Calculated properties

According to DFT (PBEsol), YScO$_{2}$ [R$\bar{3}$m] has a calculated gap between filled and empty levels of 0.000 eV. According to PBEsol+D3(BJ), Mg$_{3}$Al$_{2}$P$_{4}$ [C2/c] has a calculated band gap of 1.2 eV. At the r2SCAN+rVV10 level, the orthorhombic dicalcium germanide (001)/K2NiF4-type Ba$_{2}$ZrS$_{4}$(001) interface shows a work of separation of 0.84 J/m², a shortest distance across of 2.72 Å and an interface dipole of -0.23 eV. At the r2SCAN + spin-orbit coupling level, Na3InF6 [R-3] shows a valence spin splitting of 0.00 meV, a valence spin splitting coefficient α of 0.00 eV Å, a conduction spin splitting of 0.00 meV and a conduction spin splitting coefficient α of 0.00 eV Å. At the r2SCAN+rVV10 level, AgSnTeSe [R$\bar{3}$m] shows an elastic constant (C11) of 69.5 GPa, an elastic constant (C12) of 39.3 GPa, an elastic constant (C13) of 22.1 GPa, an elastic constant (C33) of 53.9 GPa, an elastic constant (C44) of 13.2 GPa and an elastic constant (C14) of -1.9 GPa. At the r2SCAN meta-GGA level, Sc$_{3}$PdGa$_{5}$ [P$\bar{6}$2m] shows a bulk modulus of 106 GPa. According to r2SCAN+U, KFeTc$_{2}$O$_{8}$ [C2/m] has a field gradient Vzz (K) of -2.70 ×10²¹ V/m², a field gradient's asymmetry (K) of 0.03, a quadrupole coupling size (K) of 3.94 MHz, a highest NQR line (K) of 1.97 MHz, a field gradient Vzz (Fe) of -14.1 ×10²¹ V/m² and a field gradient's asymmetry (Fe) of 0.90. According to r2SCAN meta-GGA, Ca$_{2}$AuGa$_{4}$Al$_{3}$ [P$\bar{4}$m2] has a states at the Fermi level per eV per atom of its element (Ca 3d) of 0.21, a states at the Fermi level per eV per atom of its element (Au 5d) of 0.091, a states at the Fermi level per eV per atom of its element (Ga 4s) of 0.044, a states at the Fermi level per eV per atom of its element (Ga 4p) of 0.23 and a states at the Fermi level per eV per atom of its element (Al 3p) of 0.13.